r2SCAN+rVV10 gives RuI3 in R-3 a cell volume V (hexagonal axes, Z = 6) of 782.6 Å³ and a volume per atom of 32.61 Å³. DFT-r2SCAN predicts that manganese silicide (MnSi2) in No. 139 has a cell volume V of 69.28 Å³ and a number of atoms in the cell of 6. SCAN gives antifluorite K2S a cell volume V of 400.2 Å³ and a number of atoms in the cell of 12. GFN1-xTB (tight binding) gives InB7N8 in Cmm2 (remark: doubtful: it relaxed to a cell whose proportions differ from the given one's by over 8%) a cell volume V (Z = 2) of 362.0 Å³.